According to r2SCAN + spin-orbit coupling, electrons in ScInO3 (space group Pnma) has a peak thermoelectric power factor per relaxation time at 300 K of 2.7 ×10¹⁰ W/(m K² s), a peak thermoelectric power factor per relaxation time at 600 K of 7.5 ×10¹⁰ W/(m K² s) and a peak thermoelectric power factor per relaxation time at 900 K of 13 ×10¹⁰ W/(m K² s).